{"compound": "YScSe2", "space_group": "No. 160", "method": "GGA-PBEsol", "V/N [Å³/atom]": 21.5}
{"compound": "PtCu3Zn", "space_group": "C2/m", "system": "(001) surface, 16.5 Å film", "method": "rMS-RPBEl", "remark": "doubtful: it includes the strain energy of another functional's geometry", "surface energy per unit area [J m-2]": 1.35}
{"compound": "Li2VF4", "space_group": "No. 74", "method": "r²SCAN", "largest atomic magnetic moment [μ_B]": 2.19, "magnetic polarization J [T]": 0.00, "min(E_non-FM) − E_FM [meV per magnetic atom]": -81}
{"compound": "Sc5ZrRu6", "space_group": "No. 71", "system": "99Ru Mössbauer effect", "method": "r²SCAN", "⟨δ⟩ relative to Ru metal [mm/s]": -0.11}
{"compound": "Sc6MoO12", "space_group": "No. 148", "method": "r²SCAN", "mass per unit volume [g/cc]": 4.31, "energy above the convex hull of competing phases [meV per atom]": 9, "E_coh per atom [eV per atom]": 6.86}
{"compound": "YGeTe3", "space_group": "No. 36", "system": "temperature: 300", "method": "derived from AMSET without the carriers' screening of phonons (r2SCAN's bands fitted to HSE06's, with spin-orbit coupling), and from the phonons' Boltzmann equation (r2SCAN+rVV10)", "maximum p-type thermoelectric figure of merit at 900 K (κ_L scaled from 300 K)": 0.81}
{"compound": "half-Heusler yttrium platinum antimonide", "method": "r²SCAN", "average Bader volume of Y [Å³]": 15.3, "average Bader volume of Pt [Å³]": 27.0, "average Bader volume of Sb [Å³]": 29.1}
{"compound": "PdCuSn2 (11-20)", "space_group": "No. 164", "system": "t_film = 6.1 Å", "method": "r²SCAN", "surface energy per unit area [J m-2]": 0.99}
{"compound": "F as an interstitial at the interface of NiSi2(110) on Si(110)", "system": "1.59×10¹⁴ per cm²", "method": "r²SCAN", "remark": "another sort of site lies lower; a lone dopant may differ; an idealized interface; this method failed its lab check", "segregation energy relative to bulk silicon [eV]": -0.68, "interface segregation energy with respect to a bulk-like site in NiSi2 [eV]": -1.93, "dopant energy difference (NiSi2 interior minus Si interior) [eV]": 1.25, "electron Schottky barrier height shift, doped minus undoped [eV]": -0.16}
{"compound": "FrRbNa2OBr2", "space_group": "No. 107", "method": "PET-MAD-S 1.6+D3(BJ) (machine-learned potential)", "elastic stiffness c44 [GPa]": 4.00, "highest phonon frequency at q = 0 for the cell used in the calculation [cm^-1]": 308.3, "Poisson's ratio from the Hill-averaged bulk and shear moduli": 0.266}
{"compound": "La3SbO7", "space_group": "No. 63", "method": "r²SCAN", "computed energy gap [eV]": 3.65}
{"compound": "Ba2SnAsP", "space_group": "No. 11", "method": "r2SCAN+rVV10", "average QTAIM charge of Ba [e]": 1.29, "average QTAIM charge of Sn [e]": 0.19, "average QTAIM charge of As [e]": -1.47, "average QTAIM charge of P [e]": -1.30}
{"compound": "SrNiAuZn2", "space_group": "No. 63", "method": "BEEF-vdW", "V/N [Å³/atom]": 20.7}
{"compound": "CsNa2AgCl4", "space_group": "No. 63", "method": "r2SCAN+rVV10", "minimum Ag–Cl interatomic distance [Å]": 2.52, "minimum Na–Cl interatomic distance [Å]": 2.76, "minimum Cs–Cl interatomic distance [Å]": 3.34}
{"compound": "hollandite TiO2", "space_group": "I4/m", "method": "r²SCAN", "magnetic moment per atom [Bohr magnetons per atom]": 0.00}
{"compound": "Au3In", "space_group": "Pmmn", "system": "+0.75% biaxial strain in the (001) plane", "method": "MACE-MPA-0 (machine-learned potential)", "frequency of the lowest Γ-point optical mode (negative values denote imaginary frequencies) [cm^-1]": 31.07}